First-principles data

Formula, Space group, System, Functional, Remark, Result
LaRh3Ga2, P6/mmm, -, r²SCAN, -, principal component of the electric field gradient at the lanthanum site 10.7 ×10²¹ V/m²; η of the EFG at La 0.00; La quadrupolar coupling constant CQ (absolute value) 53.3 MHz; max. NQR freq. (La) 11.4 MHz; principal component of the electric field gradient at the rhodium site -7.26 ×10²¹ V/m²; η of the EFG at Rh 0.67
La2TeI2, #166, -, r2SCAN+rVV10, without LO-TO splitting, highest phonon wavenumber at q = 0 (without LO–TO splitting) 165 cm⁻¹
Cd3BeS4, P-43m, Ni on Cd's site, r2SCAN with HSE06 band edges, -, (+/0) thermodynamic transition level above the valence band edge 0.48 eV; (+/0) thermodynamic transition level below the conduction band edge 2.28 eV; (0/-) thermodynamic transition level above the valence band edge 2.32 eV; (0/-) thermodynamic transition level below the conduction band edge 0.43 eV
Mg3(AsO4)2, #14, -, r²SCAN, -, centre of the most intense infrared absorption band 866 cm⁻¹; band strength A of the most intense IR absorption 836 km/mol; total integrated IR intensity 6603 km/mol; max. polar LO freq. 951 cm⁻¹
AgNiF6, P21/c, at 300 K, r2SCAN+U, -, force from third-order IFCs as % of that from second-order IFCs at classical thermal displacements 20; Γ_4ph as a percentage of Γ_total for heat-carrying phonons 7; percentage of lattice thermal conductivity from wave-like tunnelling 7
Au3Cu on top of AlAs(110), -, -, r2SCAN with HSE06 band edges, this method failed its lab check, Ec − EF at the interface 1.14 eV; EF − Ev at the interface 0.86 eV
ordered Zr0.5Ti0.5O2, #51, 2 + 2 superlattice, HSE, -, cell volume per atom 11.6 Å³ per atom
Sc6S5, #12, -, r²SCAN, -, cell volume per atom 18.7 Å³ per atom